Simulation summary

mBEEF gives tetragonal Cu2VS4 (P-42m) (biaxially strained by +2.4% in the (001) plane, cell otherwise fixed) a DOS within ~0.2 eV of EF of 0.821 states/eV per atom.
r²SCAN gives monoclinic Hf2Pd3Cu2 (C2/m) a rigidity modulus of 61.5 GPa, an elastic modulus of 165 GPa, a Poisson ratio of 0.34, a mass density of 12.3 g cm⁻³, a bulk modulus (K) of 168 GPa and an elastic anisotropy index Aᵁ of 1.6.
r2SCAN+U gives SrMo(BO3)2 (R-3) a Curie temperature of 17 K, a mean-field critical temperature of 26 K, a paramagnetic Curie–Weiss temperature of 26 K, a magnon bandwidth of 10 meV, a spin-wave stiffness constant D of 21 meV Å² and an exchange stiffness of 0.14 pJ/m.
r²SCAN predicts that hexagonal lithium chloride (P63mc) has a magnetization M of 0.00 Bohr magnetons per atom.
r²SCAN gives monoclinic Sc2FeSnSi (C2/m) a Vzz at the Fe nucleus of -3.19 ×10²¹ V/m², an asymmetry parameter of the electric field gradient at Fe of 0.48, a Vzz at the Sn nucleus of 14.9 ×10²¹ V/m², an asymmetry parameter of the electric field gradient at Sn of 0.17, a Vzz at the Si nucleus of 2.84 ×10²¹ V/m² and an asymmetry parameter of the electric field gradient at Si of 0.99.
r2SCAN+U predicts that Sr3MnHf2O9 (P-3m1) has an E_above_hull of 18 meV per atom, a mass density of 7.06 g cm⁻³ and a ΔHf (incl. SOC) of -3.326 eV/atom.
r²SCAN gives trigonal Pt2Ga3 (P-3m1) a reflectance (λ = 450 nm) of 51 %, a reflectance (λ = 550 nm) of 50 %, a reflectance (λ = 633 nm) of 47 % and a reflectance (λ = 650 nm) of 47 %.
HSE predicts that rhombohedral NaUSn2S6 (R3) has a calculated band gap of 0.92 eV.